Simulation summary

Task: estimate the r2SCAN+rVV10 result for Ti7NbN8 (space group Fm-3m).
Answer: maximum niobium-93 nuclear quadrupole resonance (NQR) line frequency 0 MHz